First-principles data

Task: estimate the DFT-PBEsol result for LiGaSe2 in I-42d.
Answer: cell volume V 368.7 Å³ and number of formula units Z 4

Task: estimate the DFT-r2SCAN result for Sn2In5Pt2Gd in I-4m2, No. 119.
Answer: volume of the conventional unit cell 463.4 Å³, number of atoms in the cell 20 and volume per atom 23.17 Å³

Task: estimate the OFR2 result for AgBaO2 in P4/mmm, No. 123.
Answer: cell volume V (4 atoms) 65.38 Å³

Q: What does optB86b-vdW give for NbPb2O4 in I4/mmm, No. 139?
A: The unit cell volume is 212.8 Å³ and the number of atoms in the cell is 14.

Task: estimate the r2SCAN+rVV10 result for ZrCl2 in P-1.
Answer: unit-cell volume 425.5 Å³ and number of atoms in the cell 18

Task: estimate the r2SCAN+rVV10 result for AuK2Rb2Sb in P-6m2, No. 187.
Answer: unit-cell volume 225.0 Å³, number of formula units Z 1 and volume per atom 37.50 Å³

Task: estimate the DFT-HSE06 result for Pb3Co2Mn in Cmmm, No. 65.
Answer: unit cell volume 261.7 Å³ and number of formula units Z 2

Q: What does r2SCAN+U give for Cr4O8H3 in Cm, No. 8?
A: The unit cell volume (Z = 2) is 245.1 Å³ and the volume per atom is 8.170 Å³.

Q: What does DFT-PBE give for Ag2O in R-3m, No. 166?
A: The unit-cell volume (hexagonal axes, 9 atoms) is 132.6 Å³ and the volume per atom is 14.73 Å³.

Task: estimate the MACE-MPA-0 (machine-learned potential) result for Nb2W3Mo4 in P-3m1.
Answer: unit cell volume 147.1 Å³ and number of atoms in the cell 9

Q: What does r2SCAN+rVV10 give for As2O3 in Fdd2, No. 43?
A: The unit cell volume is 1274 Å³ and the number of formula units Z is 16.

Q: What does r2SCAN+rVV10 give for TcAg12As3Se16 in Cm, No. 8?
A: The unit cell volume is 1575 Å³, the number of formula units Z is 2 and the volume per atom is 24.61 Å³.